## LaNiSb₂ (lanthanum nickel antimonide) (P4/nmm, No. 129), (001) facet, terminated by La over Sb
r2SCAN results
work function: 2.16 eV

## (100)-oriented Cu3 S4 Sb1 surface (Pmn2₁, No. 31), terminated by Cu₂S₂ over CuSbS₂
r2SCAN results
work function: 5.68 eV

## (011̄2)-oriented intermetallic VFe₃Al₂ surface (P3̄m1, No. 164)
r2SCAN results
work function: 4.74 eV

## (001)-oriented intermetallic Ta₆Cr₅Mn surface (Immm, No. 71), 19.4 Å film
r2SCAN results
work function: 4.78 eV